Simulation summary

| compound | space group | system | theory | lattice thermal conductivity κL in the c direction at 300 K from the phonon BTE with the r2SCAN functional [W/(m·K)] | experiment |
|---|---|---|---|---|---|
| CsSbTe4 | P-1 | temperature: 300 | r2SCAN+rVV10 | 0.28 | - |
| AgGaTe2 | I-42d | temperature: 300 | DFT-r2SCAN | 1.72 | thermal conductivity 1 W/(m K) (chalcopyrite, 300 K) |